Simulation summary

r2SCAN+rVV10 predicts that a (103)-oriented surface of chalcopyrite MgGeP2 has a surface energy σ of 1.00 J m⁻². DFT (r2SCAN) predicts that a (100)-oriented surface of Mn3Au11 intermetallic (space group C2/m, monoclinic) has a surface energy σ of 1.22 J m⁻². DFT (r2SCAN) gives a (010)-oriented surface of Na2 O9 Te4 (space group P-1, triclinic) a surface energy σ of 0.22 J m⁻². DFT (r2SCAN) gives a (10-17)-oriented surface of Co3Ru4 intermetallic (space group R-3m, rhombohedral) (remark: perhaps lowered by a distortion) a surface energy σ of 2.38 J m⁻². DFT (r2SCAN) gives the (011) surface of LaP7 (space group P21/c) (ending in half a plane of P over 2 P and LaP2) a surface energy σ of 0.83 J m⁻². DFT (r2SCAN) gives a (10-11)-oriented surface of zirconium oxide (Zr4O) (space group R-3, rhombohedral) a surface energy σ of 1.96 J m⁻². r2SCAN+U gives a (110)-oriented surface of magnesium vanadium oxide (Mg4VO5) (space group I4/m, tetragonal) (terminated by MgO over MgO and VO) a surface energy σ of 1.85 J m⁻². r2SCAN+rVV10 predicts that a (100)-oriented surface of bismuth scandium sulfide (BiSc3S6) (space group P2_1/m, monoclinic) has a surface energy σ of 0.75 J m⁻². PET-OMat-S+D3(BJ) (machine-learned potential) gives the (100) surface of AlB2PAs2 (space group Imm2) (8.8 Å film) a surface energy σ of 1.31 J m⁻². DFT (r2SCAN) predicts that a (210)-oriented surface of titanium germanide (TiGe) (space group Pnma, orthorhombic) (terminated by Ge over Ti) has a surface energy σ of 1.13 J m⁻². HSEsol predicts that a (10-10)-oriented surface of calcium cadmium oxide (Ca2CdO3) (space group P-3m1, trigonal) (slab thickness = 5.9 Å) (remark: doubtful: it includes the strain energy of another functional's geometry) has a surface energy σ of 1.54 J m⁻². DFT (r2SCAN) gives a (100)-oriented surface of palladium sulfide (Pd4S) (space group P-42_1c, tetragonal) a surface energy σ of 1.24 J m⁻².